| Crystal | Space group | System | Theory | Result |
|---|---|---|---|---|
| PbSeS | P21212 | 2 + 2 superlattice | HSE06 hybrid DFT | median of the energy distribution of optical transitions 4.553 eV |
| ordered K₂Na₀.₅Li₀.₅BP₂ | Cm, #8 | - | GGA-PBEsol | median of the energy distribution of optical transitions 3.960 eV |
| LaInO3 | Pm-3m | - | mBJ | median of the energy distribution of optical transitions 7.115 eV |
| NaHSe (sodium hydroselenide) | P4/nmm, #129 | - | rev-vdW-DF2 | median of the energy distribution of optical transitions 6.224 eV |
| Ca5B3O9F | Cm | +4.5% shear strain between [100] and [010] | r2SCAN meta-GGA | median of the energy distribution of optical transitions 11.08 eV; E_strain 4.145 meV/atom; tangential stress 2.300 GPa |
| SnMgSSe | P6₃mc, #186 | - | rev-vdW-DF2 | median of the energy distribution of optical transitions 4.093 eV |
| Ga2Al4As3Sb3 | P3m1 | - | r2SCAN meta-GGA | median of the energy distribution of optical transitions 4.086 eV |
| ordered MgZr₀.₅Ti₀.₅O₃ | R3, #146 | +2% (112̄0) biaxial strain | GGA-PBEsol | median of the energy distribution of optical transitions 6.950 eV; E_strain 7.182 meV/atom; average in-plane stress (tensile positive) 5.472 GPa |
| ST12 elemental silicon | - | - | HSE06+BSE | median of the energy distribution of optical transitions 3.158 eV |
| InSeCl (indium selenochloride) | Pmmn, #59 | - | rev-vdW-DF2 | median of the energy distribution of optical transitions 4.518 eV |
| alpha-CO | P213 | -2.4% uniaxial strain along [001] | rev-vdW-DF2 | median of the energy distribution of optical transitions 10.05 eV; E_strain 0.158 meV/atom; σ (uniaxial, tension positive) -0.029 GPa |
| akimotoite (magnesium metasilicate) | - | +1.5% (112̄0) biaxial strain | TASK | median of the energy distribution of optical transitions 16.20 eV |
| TiLa₂CaO₆ | R3̄, #148 | - | GGA-PBEsol | median of the energy distribution of optical transitions 7.410 eV |
| Sc2O3 | P63mc | at 12 GPa | GGA-PBEsol | median of the energy distribution of optical transitions 6.908 eV |
| CuNa₂RbSe₂ | I4mm, #107 | - | r2SCAN meta-GGA | median of the energy distribution of optical transitions 5.697 eV |
| CClN | I4mm, #107 | under an applied pressure of 2 GPa | r2SCAN+D3(BJ) | median of the energy distribution of optical transitions 8.998 eV |
| ordered AlSb₀.₅P₀.₅ | I4̄2d, #122 | - | TASK | median of the energy distribution of optical transitions 5.438 eV |